First-principles data

Formula & Symmetry & Case & Theory & Remark & Result \\
\hline
hafnon (hafnium orthosilicate) & - & missing O atom adjacent to a missing Si atom & HSE & v_O–v_Si(+2) can rearrange into a lower defect; the host may rearrange around v_O–v_Si(+2); v_O–v_Si can rearrange into a lower defect; v_Si(0) can rearrange into a lower defect; v_Si can rearrange into a lower defect & complex binding energy ((V$_{\mathrm{O}}$–V$_{\mathrm{Si}}$)$^{2+}$ formed from V$_{\mathrm{O}}^{2+}$ + V$_{\mathrm{Si}}^{0}$, energy cost of separating the pair) 3.51 eV \\
Hf3Ti2GeB8 & P-6m2 & - & GGA-PBEsol & - & crystal density 9.05 g cm⁻³; energy above the lowest-energy combination of other phases 35 meV atom⁻¹; density of states at the Fermi level 0.16 per eV per atom \\
ZrCuSiAs-type AsLaOZn & - & Zr substitutional on La, under the most favorable growth conditions for the defect & r2SCAN with HSE06 band edges & further charges may be stable & defect formation energy at the valence band maximum (q = 0) 1.16 eV \\
trigonal Se & P3121 & at 300 K & r2SCAN+rVV10 & - & median speed of the phonons responsible for heat conduction along the easiest heat-flow direction 1.7 km/s; τ$_{median}$ of heat carriers along the axis of largest κ 6.2 ps \\
Mn2AlB2 & P4/mbm & (100) surface, ending in Mn over B & r²SCAN & - & work function Φ 4.5 eV \\
BaBi$_{2}$Mn$_{2}$ & I4/mmm, tetragonal & - & HSE & - & ε$_{inf}$ 13.1; refractive index 3.61; double refraction 0.207; optical reflectivity at photon energies below E$_{g}$ 0.321; α$_{e}$ 28.0 Å³ per formula unit \\
I4/mmm WSi2(001) on Pmc21 AlGaN2(010) [wurtzite (10-10)] & - & - & r2SCAN+rVV10 & this method failed a lab check: work of separation & work of separation (WoS) 3.11 J m⁻² \\
Ba$_{2}$Rh$_{5}$Sn$_{4}$ & Fmmm, orthorhombic & - & r²SCAN & - & 5p orbital population per Ba atom (occupied states) 6.0; mean energy of the filled barium 5p states measured from the Fermi level -13.63 eV; 4d orbital population per Rh atom (occupied states) 8.6; mean energy of the filled rhodium 4d states measured from the Fermi level -2.24 eV; 5s orbital population per Sn atom (occupied states) 1.4; mean energy of the filled tin 5s states measured from the Fermi level -7.90 eV \\
FeLiO$_{10}$Se$_{4}$ & Pnc2, orthorhombic & - & r2SCAN+U and HSE06 & signs depend on the cell's orientation & e$_{15}$ 0.01 C/m²; e$_{24}$ -0.01 C/m²; e$_{31}$ 0.18 C/m²; e$_{32}$ 0.14 C/m²; e$_{33}$ 0.07 C/m² \\
strontium tin oxide (SrSnO$_{3}$) & Cmcm, orthorhombic & (110) slab, 6.1 Å thick film & HSE & - & surface electron affinity (EA) 3.0 eV \\
Ge5Te2S8 & P-4 & (001) surface & r²SCAN & - & surface formation energy 0.2 J m⁻² \\
hafnium zirconate (HfZrO$_{4}$) & Pc, monoclinic & W substitutional on Hf adjacent to a missing Zr atom, chemically ordered alloy & PBE0 & the host may rearrange around W_Hf–v_Zr(+1); a level of W_Hf–v_Zr may be missing & (+/0) level relative to the valence band maximum 1.93 eV \\